Simulation summary

r²SCAN gives La2Rh4CuSb3 in P-4m2 a distance to the convex hull of 0.0 meV/atom, an E_coh per atom of 4.96 eV/atom, a total DOS at the Fermi energy of 0.45 per eV per atom, a Sommerfeld constant without mass enhancement of 10.5 mJ/(mol K²), a ρ of 8.98 g/cm³ and a spin-orbit-corrected formation energy per atom of -0.841 eV/atom.
r2SCAN+rVV10 predicts that Cs5Au2HCl in Cmcm, No. 63 has a distance to the convex hull of 63 meV/atom, an E_coh per atom of 2.36 eV/atom, a total DOS at the Fermi energy of 0.44 per eV per atom, a Sommerfeld constant without mass enhancement of 9.27 mJ/(mol K²), a ρ of 5.20 g/cm³ and a spin-orbit-corrected formation energy per atom of -0.653 eV/atom.
r²SCAN predicts that AlSn4 in P2/c, No. 13 has a distance to the convex hull of 199 meV/atom, an E_coh per atom of 3.13 eV/atom, a total DOS at the Fermi energy of 0.46 per eV per atom, a Sommerfeld constant without mass enhancement of 5.45 mJ/(mol K²), a ρ of 6.37 g/cm³ and a spin-orbit-corrected formation energy per atom of 0.202 eV/atom.
r²SCAN gives Ag7Au4Sb in C2/m, No. 12 a distance to the convex hull of 36 meV/atom, an E_coh per atom of 3.06 eV/atom, a total DOS at the Fermi energy of 0.26 per eV per atom, a Sommerfeld constant without mass enhancement of 7.2 mJ/(mol K²), a ρ of 12.78 g/cm³ and a spin-orbit-corrected formation energy per atom of -0.025 eV/atom.
r²SCAN predicts that Ti3Nb3B4 in Amm2, No. 38 has a distance to the convex hull of 25 meV/atom, an E_coh per atom of 6.51 eV/atom, a total DOS at the Fermi energy of 0.76 per eV per atom, a Sommerfeld constant without mass enhancement of 18.0 mJ/(mol K²) and a ρ of 6.36 g/cm³.
r²SCAN predicts that Au2InSn3 in Ibam, No. 72 has a distance to the convex hull of 107 meV/atom, an E_coh per atom of 3.21 eV/atom, a total DOS at the Fermi energy of 0.41 per eV per atom, a Sommerfeld constant without mass enhancement of 5.76 mJ/(mol K²), a ρ of 9.23 g/cm³ and a spin-orbit-corrected formation energy per atom of -0.053 eV/atom.
r²SCAN gives PtAgZn4 in C2/m, No. 12 a distance to the convex hull of 75 meV/atom, an E_coh per atom of 2.64 eV/atom, a total DOS at the Fermi energy of 0.25 per eV per atom, a Sommerfeld constant without mass enhancement of 3.48 mJ/(mol K²), a ρ of 10.73 g/cm³ and a spin-orbit-corrected formation energy per atom of -0.225 eV/atom.
r²SCAN gives Sr3BiO6 in R-3, No. 148 a distance to the convex hull of 91 meV/atom, an E_coh per atom of 4.65 eV/atom, a total DOS at the Fermi energy of 0.70 per eV per atom, a Sommerfeld constant without mass enhancement of 16.5 mJ/(mol K²), a ρ of 5.40 g/cm³ and a spin-orbit-corrected formation energy per atom of -2.132 eV/atom.
r²SCAN predicts that CaCo2GeAs in I4mm, No. 107 has a distance to the convex hull of 48 meV/atom, an E_coh per atom of 4.17 eV/atom, a total DOS at the Fermi energy of 0.48 per eV per atom, a Sommerfeld constant without mass enhancement of 5.60 mJ/(mol K²) and a ρ of 6.28 g/cm³.
r²SCAN predicts that La6Mg23Bi in Fm-3m, No. 225 has a distance to the convex hull of 0.0 meV/atom, an E_coh per atom of 2.38 eV/atom, a total DOS at the Fermi energy of 0.61 per eV per atom, a Sommerfeld constant without mass enhancement of 43.2 mJ/(mol K²), a ρ of 3.33 g/cm³ and a spin-orbit-corrected formation energy per atom of -0.206 eV/atom.
r²SCAN predicts that Ca2Rh4GaSn3 in P-4m2, No. 115 has a distance to the convex hull of 27 meV/atom, an E_coh per atom of 4.53 eV/atom, a total DOS at the Fermi energy of 0.47 per eV per atom, a Sommerfeld constant without mass enhancement of 11.0 mJ/(mol K²), a ρ of 7.42 g/cm³ and a spin-orbit-corrected formation energy per atom of -0.670 eV/atom.
r²SCAN gives Mo2Ga5 in P4/mbm, No. 127 a distance to the convex hull of 57 meV/atom, an E_coh per atom of 3.76 eV/atom, a total DOS at the Fermi energy of 0.47 per eV per atom, a Sommerfeld constant without mass enhancement of 7.77 mJ/(mol K²) and a ρ of 8.09 g/cm³.
r²SCAN gives Mg6Ni2Rh in Immm, No. 71 a distance to the convex hull of 41 meV/atom, an E_coh per atom of 2.97 eV/atom, a total DOS at the Fermi energy of 0.46 per eV per atom, a Sommerfeld constant without mass enhancement of 9.63 mJ/(mol K²) and a ρ of 3.99 g/cm³.
r²SCAN predicts that Ta3NiC in Cmcm, No. 63 has a distance to the convex hull of 58 meV/atom, an E_coh per atom of 7.71 eV/atom, a total DOS at the Fermi energy of 0.71 per eV per atom, a Sommerfeld constant without mass enhancement of 8.40 mJ/(mol K²), a ρ of 14.6 g/cm³ and a spin-orbit-corrected formation energy per atom of -0.485 eV/atom.
r²SCAN gives Tm2Mo3Si4 in P21/c a distance to the convex hull of 7 meV/atom, a total DOS at the Fermi energy of 0.29 per eV per atom, a Sommerfeld constant without mass enhancement of 6.21 mJ/(mol K²) and a ρ of 8.32 g/cm³.
r²SCAN predicts that Ta2Co3Ni2 in C2/m, No. 12 has a distance to the convex hull of 75 meV/atom, an E_coh per atom of 5.77 eV/atom, a total DOS at the Fermi energy of 0.62 per eV per atom, a Sommerfeld constant without mass enhancement of 10.22 mJ/(mol K²), a ρ of 12.49 g/cm³ and a spin-orbit-corrected formation energy per atom of -0.147 eV/atom.